First-principles data

## ZnNi₂Pd (space group P4/mmm)
BLYP results
unit cell volume: 53.93 Å³
number of formula units Z: 1

## BaSe (space group P6₃/mmc)
PBEsol results
unit cell volume: 171.7 Å³
number of atoms in the cell: 4